{"formula": "Sc5O4", "sg": "P-3m1, trigonal", "xc": "r²SCAN", "average volume per atom [A^3/atom]": 12.5}
{"formula": "Rb2Pu3ZrO12", "sg": "Cm, monoclinic", "xc": "r²SCAN", "average volume per atom [A^3/atom]": 18.0}
{"formula": "SrMgAg2Sn2", "sg": "P-3m1, trigonal", "xc": "r²SCAN", "Drude plasma frequency [eV]": 4.62, "square root of the mean-square Fermi velocity [×10⁵ m/s]": 6.91, "λ × ρ0 [×10⁻¹⁶ Ω m²]": 16.9, "ħω_p,min [eV]": 4.01, "largest principal plasma frequency [eV]": 4.89, "ρ0λ along the best axis [×10⁻¹⁶ Ω m²]": 15.3}
{"formula": "FePdPt2O6", "sg": "Cmmm, orthorhombic", "case": "T/K = 300", "xc": "r2SCAN+U", "50% quantile of the κL-weighted phonon frequency distribution for a 100 nm grain size [1/cm]": 116, "90% quantile of the κL-weighted phonon frequency distribution for a 100 nm grain size [1/cm]": 254}
{"formula": "K2InSb", "sg": "Pbcm, orthorhombic", "xc": "r2SCAN+rVV10", "indium 5s density of states at the Fermi energy per eV per indium atom": 0.048, "indium 5p density of states at the Fermi energy per eV per indium atom": 0.074, "antimony 5s density of states at the Fermi energy per eV per antimony atom": 0.001, "antimony 5p density of states at the Fermi energy per eV per antimony atom": 0.11}
{"formula": "BaMgBiF", "sg": "P4/nmm", "case": "Ba vacancy, in the growth that favours it most", "xc": "r2SCAN+rVV10 with HSE06 band edges", "remark": "further charges may be stable", "defect formation energy with EF halfway between the VBM and CBM [eV]": 2.23}
{"formula": "Ca2Sn2SiP", "sg": "P4mm, tetragonal", "case": "fixed Ca2Sn2AsP cell", "xc": "r²SCAN", "ρλ figure of merit for c-axis transport [10⁻¹⁶ Ω m²]": 56.40}
{"formula": "paraelectric antimony sulfoiodide", "xc": "r2SCAN+rVV10 shifted to the HSE06 gap", "real part of the refractive index for E ∥ a at 589 nm": 3.06, "RI at 589 nm (along b)": 4.04, "n (E ∥ c, λ = 589 nm)": 3.72, "observed": "SbSI (phase not stated): refractive index 3.8 (greatest principal value), refractive index 2.7 (single crystal, least principal value, typical value)"}
{"formula": "ordered Cs0.25Rb0.75F2", "sg": "Immm, orthorhombic", "xc": "HSE", "average volume per atom [A^3/atom]": 20.2}
{"formula": "GaAl7O12", "sg": "R-3", "case": "Cl on O's site, site 18f at 0.0 0.16 0.25, in the growth that favours it most", "xc": "r2SCAN with HSE06 band edges", "defect formation energy with EF halfway between the VBM and CBM [eV]": 4.07}
{"formula": "Hf2TaNbC4", "sg": "Cmmm, orthorhombic", "xc": "GGA-PBEsol", "bulk modulus B0 [GPa]": 290}
{"formula": "SrCa2TeO6", "sg": "P21/c, monoclinic", "xc": "r²SCAN", "elastic stiffness constant C11 [GPa]": 201, "elastic stiffness constant C12 [GPa]": 80.0, "elastic stiffness constant C13 [GPa]": 62.7, "elastic stiffness constant C22 [GPa]": 220, "elastic stiffness constant C23 [GPa]": 53.5, "elastic stiffness constant C33 [GPa]": 169}
{"formula": "GaMo3Se3", "sg": "P63/m", "xc": "r²SCAN", "average volume per atom [A^3/atom]": 21.4}
{"formula": "RaMn2F6", "sg": "P-31m", "xc": "HSE", "calculated energy band gap [eV]": 4.33}
{"formula": "KIrS2", "sg": "R-3m", "xc": "r²SCAN", "elastic modulus C13 [GPa]": 44.13, "elastic modulus C33 [GPa]": 90.37, "elastic modulus C44 [GPa]": 38.39, "ν_VRH": 0.260, "longitudinal acoustic velocity (polycrystalline average) [km/s]": 4.744, "isotropic aggregate VS [km/s]": 2.703}
{"formula": "fcc Pt(110)/orthorhombic Sb2S3(100) interface", "xc": "r2SCAN+rVV10", "remark": "this method failed a lab check: work of separation", "ideal work of separation (W_sep) [J m⁻²]": 1.78}
{"formula": "LaMn2Ni3", "sg": "P6/mmm, hexagonal", "xc": "r²SCAN", "Re(ε) at 633 nm": -3.0, "Im(ε) at 633 nm": 21}
{"formula": "AgRuAu2", "sg": "I-4m2", "xc": "HSE", "remark": "doubtful: the run may have ended in a false, metastable or unconverged electronic or spin state", "frequency of the lowest Γ-point optical mode (negative values denote imaginary frequencies) [1/cm]": 80.83}
{"formula": "CsBaAcBr6", "sg": "P-31c, trigonal", "xc": "r2SCAN+rVV10", "energy above the convex hull [meV atom⁻¹]": 126, "cohesive energy [eV atom⁻¹]": 4.01, "theoretical density [g cm⁻³]": 3.91, "formation energy with SOC [eV atom⁻¹]": -2.256}
{"formula": "Sr2Au6AlSi", "sg": "R-3m, rhombohedral", "xc": "r²SCAN", "principal EFG component Vzz at the Sr site [×10²¹ V/m²]": -1.33, "EFG asymmetry (Sr)": 0.00, "Sr quadrupolar coupling constant CQ (absolute value) [MHz]": 9.82, "position of the highest-frequency peak in the strontium NQR spectrum [MHz]": 1.64, "principal EFG component Vzz at the Al site [×10²¹ V/m²]": -2.28, "EFG asymmetry (Al)": 0.00}
{"formula": "ordered Hf0.5Zr0.5O2", "sg": "Pc, monoclinic", "case": "Al–F defect pair (Al(Hf)–F(O)), atomically ordered alloy", "xc": "HSE", "remark": "the host may rearrange around Al_Hf(+1)", "association energy (Fermi level at the host's own trapped hole's level, positive if bound) [eV]": 0.05}
{"formula": "Na3Mn2PuS6", "sg": "C2/m, monoclinic", "xc": "r²SCAN", "principal EFG component Vzz at the Mn site [×10²¹ V/m²]": 0.46, "EFG asymmetry (Mn)": 0.18, "Mn quadrupolar coupling constant CQ (absolute value) [MHz]": 3.65, "position of the highest-frequency peak in the manganese NQR spectrum [MHz]": 1.09}
{"formula": "MgZn5BeAl10GeO24", "sg": "Cm", "xc": "a search for surface states (r2SCAN)", "remark": "may differ on a face or cut of like energy", "calculated total extent of surface states into the band gap [eV]": 1.14, "calculated extent of occupied surface states into the band gap [eV]": 0.52, "calculated band gap narrowing due to unoccupied surface states [eV]": 0.63}
{"formula": "CSe2", "sg": "Pa-3", "xc": "HSE", "calculated minimum direct energy gap [eV]": 3.298}